DFT results

compound  space group  method  result
BaF3O2  P-1  r²SCAN+rVV10  volume of the unit cell 199.8 Å³; number of atoms in the cell 12
GeOSr3  Pnma  hybrid DFT (HSE06)  volume of the unit cell (20 atoms) 516.4 Å³